Computed values

Crystal; Space group; System; Method; Remark; Result
F48Pb7Rb24Ru; P-1, #2; -; r²SCAN; the magnetic order is undecided; "largest atomic moment 1.16 μB; magnetisation 0.00 T"
lithium osmate (LiOsO3); R-3c, #167; -; HSE; -; "electronic permittivity 9.94; refractive index 3.15; birefringence 0.197; reflectance below the gap 0.269; electronic polarisability 8.82 Å³ per formula unit"
ordered Mg0.25Zn0.75S0.5Se0.5; R3m, #160; -; r²SCAN; without LO-TO splitting; top optical phonon 356 cm-1
ordered ZnSn0.5Si0.5O3; R3, #146; -; LDA; doubtful: it includes the strain energy of another functional's geometry; energy of formation -2.19 eV/atom
lanthanum monoxide (LaO); I-43m, #217; (110)-oriented surface, 10.5 Å slab; HSE; doubtful: it includes the strain energy of another functional's geometry; surface energy 0.70 J/m2
yttrium nickel borocarbide (YNi2B2C); I4/mmm, #139; (112)-oriented surface, B-terminated, with YNi2C beneath; r²SCAN; -; surface energy 1.67 J/m2
AlCoRhY2; Imm2, #44; -; r²SCAN; -; "electrons per atom (filled shells, Y 4d) 2.0; band centre from the Fermi level (filled shells, Y 4d) -2.21 eV; electrons per atom (filled shells, Co 3d) 7.9; band centre from the Fermi level (filled shells, Co 3d) -1.63 eV; electrons per atom (filled shells, Rh 4d) 8.5; band centre from the Fermi level (filled shells, Rh 4d) -2.65 eV"
FeIn3Pt12; P4/mmm, #123; -; r²SCAN; -; "sizes of spin moments (with spin-orbit coupling, Fe) 3.60 μB; net spin moment (with spin-orbit coupling) 4.86 μB per formula unit"
Ga2TiO4Se; I222; -; r²SCAN+U+rVV10; -; "density 5.15 g/cm³; energy above competing phases 50 meV/atom"
PdS8V4; P63/mmc, #194; -; HSE; -; sizes of the largest moments within atomic spheres (V) 1.31 μB
In2Se2Te2Zn; P1, #1; -; r²SCAN; signs depend on the cell's orientation; "second-harmonic coefficient (d14) 66.0 pm/V; second-harmonic coefficient (d12) -11.2 pm/V; second-harmonic coefficient (d23) 11.1 pm/V; second-harmonic coefficient (d16) -7.04 pm/V; second-harmonic coefficient (d33) -5.62 pm/V; second-harmonic coefficient (d11) 5.49 pm/V"
Fe8GeTe7; P4mm, #99; -; r²SCAN; -; net moment 0.00 μB/atom
CMn2PY; Cmcm, #63; -; r²SCAN; -; "mean Bader basin volume (Y) 13.7 Å³; mean Bader basin volume (Mn) 11.3 Å³; mean Bader basin volume (C) 14.3 Å³; mean Bader basin volume (P) 19.4 Å³"
LaVO4; P21/c; -; HSE06+D3; -; net moment 0.00 μB/atom
InSe(0001) (P63/mmc) on cubic RuSi(100); -; -; r²SCAN+rVV10; -; "work of separation 0.776 J/m²; shortest distance across 2.47 Å; interface dipole -0.136 eV"
F4RbSc; Cmcm, #63; -; r²SCAN shifted to the HSE06 gap; -; "refractive index at long wavelengths 1.43; electronic permittivity 2.04; refractive index at 589 nm 1.43; birefringence at long wavelengths 0.035; birefringence at 589 nm 0.036; Abbe number 87"
Br6In2KSm; R3, #146; -; r²SCAN+rVV10 shifted to the HSE06 gap; -; "refractive index at 589 nm (across c) 2.06; refractive index at 589 nm (along c) 2.02"
F5LaV; C2/c, #15; -; r²SCAN+U and HSE06; -; static permittivity 6.5
Al8FeY2; P4/mmm, #123; -; r²SCAN; -; bulk modulus 87 GPa
BMo3; Cmcm, #63; -; r²SCAN; -; phonon energy below which half of the resistivity at 77 K lies 17 meV
YPdAl6; P4/mmm; -; r²SCAN; -; resistivity times mean free path along worst axis 24.1 ×10⁻¹⁶ Ω m²
AgGeInSe4; I-4, #82; -; r²SCAN+rVV10 and r²SCAN; -; "strongest infrared line 279 cm-1; strongest infrared line's intensity 312 km/mol; total infrared intensity 1064 km/mol; highest polar longitudinal frequency 291 cm-1"
ordered CdSe0.75S0.25; Pmn21, #31; nitrogen at the sulfur position; r²SCAN+rVV10 with HSE06 band edges; further charges may be stable; "unpaired electrons (charge 0) 1; unpaired electrons (charge -1) 0.00"
NaCaAcBr6; P-31c; -; r²SCAN+rVV10; -; "electrons per atom (filled shells, Ac 6d) 1.6; electrons per atom (filled shells, Ac 5f) 0.4; band centre from the valence band top (filled shells, Ac 5f) -0.97 eV; electrons per atom (filled shells, Br 4p) 5.5; band centre from the valence band top (filled shells, Br 4p) -1.15 eV"